Simulation summary

CdZnTe2 (P-4m2) / r2SCAN+rVV10 / S_vib(50 K): 34.4 J/(mol K) / S_vib(100 K): 78.4 J/(mol K) / S_vib(200 K): 138.4 J/(mol K) / S_vib(298 K): 176.8 J/(mol K) / S_vib(600 K): 245.2 J/(mol K) / S_vib(1000 K): 296.0 J/(mol K)
LaNiSb₂ (P4/nmm) / PBEsol+DMFT / γel: 7.040 mJ/(mol K²)
NbO (Pm3̄m) / a learned potential, quasi-harmonic to first order, at constant pressure, without any electrons' part, on a structure that the potential relaxed and DFT didn't / Cp at 300 K (MLIP): 39.6 J/(mol K); vs experiment: heat capacity 9.86 cal/(mol K) (298 K)
Ni2HfGeO6 (R3) / r2SCAN+U / S_vib(50 K): 7 J/(mol K) / S_vib(100 K): 35 J/(mol K) / S_vib(200 K): 107 J/(mol K) / S_vib(298 K): 174 J/(mol K) / S_vib(600 K): 323 J/(mol K) / S_vib(1000 K): 444 J/(mol K)